Calculated properties

Formula  Space group  Theory  Result
LiMgZrRh  F-43m  r2SCAN  volume of the conventional unit cell (Z = 4) 268.3 Å³
potassium rubidium palladium hydride (KRb3Pd2H4)  Amm2  r2SCAN  volume of the conventional unit cell 459.3 Å³; number of formula units Z 2
radium calcium palladium oxide (RaCaPd2O6)  P3m1  PBEsol  volume of the conventional unit cell 147.9 Å³; number of atoms in the cell 10
Ta5NbV2C8  P2/m  PBE  volume of the conventional unit cell 172.1 Å³; number of formula units Z 1
Ag2HgSnSTe3  Cc  HSE06  volume of the conventional unit cell (Z = 4) 1009 Å³
Rh6Ga19  C2/m  r2SCAN  volume of the conventional unit cell 1599 Å³; number of atoms in the cell 100
thallium telluride (TlTe)  I4/mcm  r2SCAN  volume of the conventional unit cell 1077 Å³; number of formula units Z 16
Cd2Hg3STe4  Cm  PBEsol  volume of the conventional unit cell (20 atoms) 646.1 Å³
Hg4Se3S  P-43m  PET-OMat-S (machine-learned potential)  volume of the conventional unit cell (8 atoms) 238.7 Å³; volume per atom 29.84 Å³
Ba3Fe2O7  Pm  r2SCAN+U  volume of the conventional unit cell (24 atoms) 350.4 Å³
Be4Te3Se  P-43m  r2SCAN  volume of the conventional unit cell 169.9 Å³; number of atoms in the cell 8
cubic BSb  -  MS2  volume of the conventional unit cell (8 atoms) 142.2 Å³
intermetallic Sr4ZnIn3  P4/mmm  r2SCAN  volume of the conventional unit cell 260.2 Å³; number of formula units Z 1
barium indium tin hydride (BaInSnH)  P3m1  vdW-DF-C09  volume of the conventional unit cell 103.4 Å³; number of formula units Z 1
intermetallic CaCu2Al10  Fmmm  r2SCAN  volume of the conventional unit cell 859.6 Å³; number of formula units Z 4
Zr2NiAl3  R-3m  PBEsol  volume of the conventional unit cell (hexagonal axes, 18 atoms) 292.7 Å³
potassium beryllium hydride (KBeH3)  C2/m  HSE06  volume of the conventional unit cell 273.8 Å³; number of atoms in the cell 20
Tb2SeS2  Immm  r2SCAN  volume of the conventional unit cell (Z = 2) 279.8 Å³; volume per atom 27.98 Å³
Sn2OS3  P-1  r2SCAN+rVV10  volume of the conventional unit cell 501.6 Å³; number of atoms in the cell 24; volume per atom 20.90 Å³
ZnGeN2  R-3m  PBEsol  volume of the conventional unit cell (hexagonal axes, 12 atoms) 114.1 Å³
Au  R-3m  PBEsol  volume of the conventional unit cell (hexagonal axes, 9 atoms) 153.1 Å³
zinc mercury telluride (ZnHgTe2)  P-4m2  PBEsol  volume of the conventional unit cell (4 atoms) 123.9 Å³; volume per atom 30.98 Å³
TiGeO4  Pmma  r2SCAN+U  volume of the conventional unit cell 131.6 Å³; number of atoms in the cell 12; volume per atom 10.97 Å³
SnPbGe2Te6  P312  rVV10  volume of the conventional unit cell (Z = 1) 336.7 Å³; volume per atom 33.67 Å³
intermetallic Pt2In  P6_3/mmc  HSE06  volume of the conventional unit cell (Z = 2) 101.1 Å³; volume per atom 16.84 Å³
CsHgSbSe3  Cmc21  r2SCAN+rVV10  volume of the conventional unit cell (Z = 4) 760.3 Å³
Pb5Fe2O7Cl2  I4/mmm  r2SCAN  volume of the conventional unit cell (32 atoms) 557.1 Å³
CsFeSe2O8  P321  PBE+U  volume of the conventional unit cell (Z = 1) 229.4 Å³
KBeAs  P-6m2  MS2  volume of the conventional unit cell (Z = 1) 67.62 Å³
Ba2Ag2S2Se  C2/m  AM05  volume of the conventional unit cell (14 atoms) 389.6 Å³
intermetallic IrSn2  Fm-3m  PBEsol  volume of the conventional unit cell (Z = 4) 255.7 Å³; volume per atom 21.30 Å³
MgTe  F-43m  PBEsol  volume of the conventional unit cell (8 atoms) 266.5 Å³